formula  space group  functional  remark  result
orthorhombic AlB5N6  Amm2  GFN1-xTB (tight binding)  doubtful: it relaxed to a cell whose proportions differ from the given one's by over 8%  cell volume V (24 atoms) 262.2 Å³
monoclinic InRhSb2  P21/c  r2SCAN+rVV10  -  conventional cell volume 363.8 Å³; number of formula units Z 4
tetragonal PtCs2H2  I4/mmm  HSE06  -  unit-cell volume 270.6 Å³; number of atoms in the cell 10
triclinic C4H12Br6O4Ta2  P-1  rVV10  -  cell volume V (28 atoms) 410.2 Å³
orthorhombic bismuth zinc oxyborate  Pba2  r2SCANh  -  unit cell volume 581.3 Å³; number of formula units Z 4
cubic AgSr2Sb  Fm-3m  r2SCAN+rVV10  -  unit cell volume 490.1 Å³; number of atoms in the cell 16
tetragonal PbSnGe2  P-4m2  LDA  -  volume of the conventional unit cell 113.0 Å³; number of atoms in the cell 4
orthorhombic CuYSrSe3  Cmcm  r²SCAN  -  unit cell volume (Z = 4) 588.2 Å³; volume per atom 24.51 Å³